DFT results

Formula & Symmetry & Method & Remark & Result \\
\hline
CdCu$_{2}$SiS$_{4}$ & #31 & SevenNet-0 (machine-learned potential) & - & cell volume V 313.2 Å³; number of atoms in the cell 16; volume per atom 19.58 Å³ \\
MoS$_{2}$ & #166 & r²SCAN+rVV10 & - & cell volume V (hexagonal axes, 9 atoms) 176.1 Å³; volume per atom 19.56 Å³ \\
Sn$_{2}$Ag$_{2}$Sr$_{3}$P$_{4}$ & #164 & HSE06 & - & cell volume V (Z = 1) 272.3 Å³ \\
PtIrMo$_{4}$Nb$_{2}$ & #6 & PET-OMat-S (machine-learned potential) & - & cell volume V (Z = 1) 129.6 Å³ \\
AlSr & #194 & HSE06 & - & cell volume V (8 atoms) 297.4 Å³ \\
Si5Ge6C & Pm & r²SCAN+SOC & - & cell volume V (Z = 1) 235.7 Å³ \\
PtFe$_{2}$Mn & #187 & r2SCAN & doubtful & cell volume V (Z = 1) 55.31 Å³ \\
chalcopyrite ZnSiP$_{2}$ & #122 & HSE06 & - & cell volume V (16 atoms) 305.4 Å³ \\
Au$_{5}$Pd$_{3}$Pt$_{4}$ & #8 & r²SCAN+SOC & - & cell volume V (Z = 2) 383.3 Å³ \\
AlGaBN$_{3}$ & #156 & PBE & - & cell volume V (12 atoms) 113.8 Å³ \\
InSe$_{3}$ & #1 & r2SCAN & - & cell volume V 244.2 Å³; number of formula units Z 2 \\
InHg$_{7}$S$_{6}$Cl$_{5}$ & #2 & revPBE & it relaxed far from the starting structure & cell volume V 1224 Å³; number of formula units Z 2 \\
Ga$_{2}$Ca$_{2}$O$_{5}$ & #69 & SCAN+rVV10 & - & cell volume V (Z = 8) 874.8 Å³ \\
HfGeTe$_{4}$ & #36 & PBE+D3(BJ) & - & cell volume V (Z = 4) 671.5 Å³ \\
antifluorite Rb$_{2}$Se & #225 & PBE & - & cell volume V (Z = 4) 534.8 Å³ \\
VNb$_{2}$N$_{3}$ & #71 & BLYP & - & cell volume V (Z = 2) 128.9 Å³ \\